Within r2SCAN + SOC, negative charge carriers (e⁻) in SrGeP₂O₈ (C2/c) is found to have a Seebeck coefficient at 600 K and a carrier concentration of 1e+18 cm⁻³ of -539 uV/K, a Seebeck coefficient at 600 K and a carrier concentration of 1e+19 cm⁻³ of -343 uV/K, a Seebeck coefficient at 600 K and a carrier concentration of 1e+20 cm⁻³ of -167 uV/K and a Seebeck coefficient at 600 K and a carrier concentration of 1e+21 cm⁻³ of -84 uV/K.
Within r2SCAN + SOC, p-type carriers in SnZrTe₄ (Cmc2₁) (remark: The undoped crystal's own electrons and holes change the coefficient by 10 μV/K or more up to 10¹⁹ per cm³ at 600 K and up to 10²⁰ at 900 K, and the second set's often at heavier doping and lower temperature too. Those values hang on the gap, and on giving electrons and holes the same relaxation time. r2SCAN usually makes a gap too narrow. HSE06 gives these bands a gap of 0.50 eV) is found to have a Seebeck coefficient at 600 K and a carrier concentration of 1e+18 cm⁻³ of 71 uV/K, a Seebeck coefficient at 600 K and a carrier concentration of 1e+19 cm⁻³ of 238 uV/K, a Seebeck coefficient at 600 K and a carrier concentration of 1e+20 cm⁻³ of 122 uV/K and a Seebeck coefficient at 600 K and a carrier concentration of 1e+21 cm⁻³ of 49 uV/K.
Negative charge carriers (e⁻) in RhLi₃H₄ (Cmcm) was studied in HSE06 + SOC, where its Seebeck coefficient at 600 K and a carrier concentration of 1e+18 cm⁻³ equals -570 uV/K, its Seebeck coefficient at 600 K and a carrier concentration of 1e+19 cm⁻³ equals -374 uV/K, its Seebeck coefficient at 600 K and a carrier concentration of 1e+20 cm⁻³ equals -193 uV/K and its Seebeck coefficient at 600 K and a carrier concentration of 1e+21 cm⁻³ equals -77 uV/K.
Within r2SCAN + SOC, p-type carriers in WYN₃ (P2₁/m) is found to have a Seebeck coefficient at 600 K and a carrier concentration of 1e+18 cm⁻³ of 732 uV/K, a Seebeck coefficient at 600 K and a carrier concentration of 1e+19 cm⁻³ of 534 uV/K, a Seebeck coefficient at 600 K and a carrier concentration of 1e+20 cm⁻³ of 337 uV/K and a Seebeck coefficient at 600 K and a carrier concentration of 1e+21 cm⁻³ of 149 uV/K.
P-type carriers in In₄Ba₃O₉ (R32) was studied in HSE06 + SOC, where its Seebeck coefficient at 600 K and a carrier concentration of 1e+18 cm⁻³ equals 807 uV/K, its Seebeck coefficient at 600 K and a carrier concentration of 1e+19 cm⁻³ equals 608 uV/K, its Seebeck coefficient at 600 K and a carrier concentration of 1e+20 cm⁻³ equals 410 uV/K and its Seebeck coefficient at 600 K and a carrier concentration of 1e+21 cm⁻³ equals 209 uV/K.
P-type carriers in TiSrO₃ (R-3c) was studied in HSE06 + SOC, where its Seebeck coefficient at 600 K and a carrier concentration of 1e+18 cm⁻³ equals 813 uV/K, its Seebeck coefficient at 600 K and a carrier concentration of 1e+19 cm⁻³ equals 615 uV/K, its Seebeck coefficient at 600 K and a carrier concentration of 1e+20 cm⁻³ equals 417 uV/K and its Seebeck coefficient at 600 K and a carrier concentration of 1e+21 cm⁻³ equals 221 uV/K.
Within r2SCAN + SOC, electrons in Ba5Sb2OSe (P4/mmm) (remark: The undoped crystal's own electrons and holes change the coefficient by 10 μV/K or more up to 10¹⁸ per cm³ at 900 K, and the second set's often at heavier doping and lower temperature too. Those values hang on the gap, and on giving electrons and holes the same relaxation time. r2SCAN usually makes a gap too narrow) is found to have a Seebeck coefficient at 600 K and a carrier concentration of 1e+18 cm⁻³ of -447 uV/K, a Seebeck coefficient at 600 K and a carrier concentration of 1e+19 cm⁻³ of -255 uV/K, a Seebeck coefficient at 600 K and a carrier concentration of 1e+20 cm⁻³ of -107 uV/K and a Seebeck coefficient at 600 K and a carrier concentration of 1e+21 cm⁻³ of -79 uV/K.
Within r2SCAN + SOC, negative charge carriers (e⁻) in tetragonal WCaSr₂O₆ is found to have a Seebeck coefficient at 600 K and a carrier concentration of 1e+18 cm⁻³ of -707 uV/K, a Seebeck coefficient at 600 K and a carrier concentration of 1e+19 cm⁻³ of -509 uV/K, a Seebeck coefficient at 600 K and a carrier concentration of 1e+20 cm⁻³ of -314 uV/K and a Seebeck coefficient at 600 K and a carrier concentration of 1e+21 cm⁻³ of -141 uV/K.
Within r2SCAN + SOC, p-type carriers in alpha-Si₃N₄ is found to have a Seebeck coefficient at 600 K and a carrier concentration of 1e+18 cm⁻³ of 704 uV/K, a Seebeck coefficient at 600 K and a carrier concentration of 1e+19 cm⁻³ of 505 uV/K, a Seebeck coefficient at 600 K and a carrier concentration of 1e+20 cm⁻³ of 305 uV/K and a Seebeck coefficient at 600 K and a carrier concentration of 1e+21 cm⁻³ of 93 uV/K.
Within r2SCAN + SOC, negative charge carriers (e⁻) in In₂Ba₃O₅Se (P4/mmm) (remark: The undoped crystal's own electrons and holes change the coefficient by 10 μV/K or more up to 10¹⁸ per cm³ at 900 K, and the second set's often at heavier doping and lower temperature too. Those values hang on the gap, and on giving electrons and holes the same relaxation time. r2SCAN usually makes a gap too narrow. HSE06 gives these bands a gap of 1.31 eV) is found to have a Seebeck coefficient at 600 K and a carrier concentration of 1e+18 cm⁻³ of -393 uV/K, a Seebeck coefficient at 600 K and a carrier concentration of 1e+19 cm⁻³ of -204 uV/K and a Seebeck coefficient at 600 K and a carrier concentration of 1e+20 cm⁻³ of -68 uV/K.
P-type carriers in InN₃O₉ (Cc) was studied in HSE06 + SOC (remark: The holes are so heavy that they may hop rather than move in bands, which the calculation assumes), where its Seebeck coefficient at 600 K and a carrier concentration of 1e+18 cm⁻³ equals 756 uV/K, its Seebeck coefficient at 600 K and a carrier concentration of 1e+19 cm⁻³ equals 558 uV/K, its Seebeck coefficient at 600 K and a carrier concentration of 1e+20 cm⁻³ equals 358 uV/K and its Seebeck coefficient at 600 K and a carrier concentration of 1e+21 cm⁻³ equals 150 uV/K.
Within HSE06 + SOC, electrons in chalcopyrite CdGeP2 (I-42d) is found to have a Seebeck coefficient at 600 K and a carrier concentration of 1e+18 cm⁻³ of -349 uV/K, a Seebeck coefficient at 600 K and a carrier concentration of 1e+19 cm⁻³ of -197 uV/K, a Seebeck coefficient at 600 K and a carrier concentration of 1e+20 cm⁻³ of -169 uV/K and a Seebeck coefficient at 600 K and a carrier concentration of 1e+21 cm⁻³ of -93 uV/K.